First-principles data

1. SrLa2Cd2H2 (I4/mmm): LDA cell volume (14 atoms) 317.8 Å³
2. CaMn2P2 (P-3m1): GGA-PBEsol cell volume 80.58 Å³, number of formula units Z 1
3. Ca2Pd2Ga (Fdd2): r²SCAN cell volume (40 atoms) 865.7 Å³
4. ordered In1.5Ga0.5O3 (Ia-3): r2SCAN+rVV10 cell volume 972.8 Å³, number of atoms in the cell 80
5. cubic antiperovskite Mg3NAs: SevenNet-l3i5 (machine-learned potential) cell volume 76.30 Å³, number of formula units Z 1
6. Pt2Ag (P2/m): EAM (force field) cell volume (6 atoms) 90.68 Å³
7. RbTaOCl4 (C2): r2SCAN+rVV10 cell volume 339.6 Å³, number of atoms in the cell 14
8. D019 Ti3Sn (P63/mmc): PET-OMAD-S (machine-learned potential) cell volume (8 atoms) 138.7 Å³